[r2SCAN meta-GGA] monoclinic Ag7Zn4Al [C2/m]: Ag-4d N(E_F) per eV per Ag atom = 0.040, Zn-3d N(E_F) per eV per Zn atom = 0.005, Al-3p N(E_F) per eV per Al atom = 0.44
[r2SCAN+rVV10] orthorhombic C7NClF4 [Pca21]: hull distance = 326 meV/atom, E_coh = 5.39 eV atom⁻¹, calculated density = 2.03 g/cc
[GFN1-xTB (tight binding)] monoclinic W2S3 [P21/m], (001) biaxial strain, ε = +0.5%: N(E) within ~0.2 eV of E_F = 0.260 states/eV per atom, elastic strain energy = 0.398 meV/atom, mean biaxial stress (tension positive) = 0.886 GPa
[r2SCAN+rVV10] C6H3CsN2O6 [P-1]: number of electrons in occupied 5p states per Cs atom = 6.0, band center ε_5p − E_VBM of occupied Cs states = -6.50 eV, number of electrons in occupied 2p states per C atom = 2.6, band center ε_2p − E_VBM of occupied C states = -5.47 eV, number of electrons in occupied 2p states per O atom = 4.5, band center ε_2p − E_VBM of occupied O states = -3.99 eV
[r2SCAN meta-GGA] Mg30CdZnO32 [P4/mmm], at 600 K: κ_L along a = 11 W/m·K, lattice contribution to the b-axis thermal conductivity = 11 W/m·K, lattice thermal conductivity along the c axis = 12 W/m·K
[r2SCAN meta-GGA] hexagonal ScMn6Sn6 [P6/mmm], (10-11) facet, terminated by 2 Sn over 3 Mn: local moment on the manganese atoms nearest the surface = 3.97 μ_B
[r2SCAN meta-GGA] monoclinic Ag2SiSe3 [P21/c]: energy separation between the two highest valence bands = 0.00 eV
[r2SCAN+rVV10] monoclinic Rb2Ge2S5 [C2/c]: elastic stiffness C44 = 6.0 GPa, elastic stiffness C55 = 7.5 GPa, elastic stiffness C66 = 10.7 GPa, elastic stiffness C15 = -4.6 GPa, elastic stiffness C25 = -0.3 GPa, elastic stiffness C35 = -4.2 GPa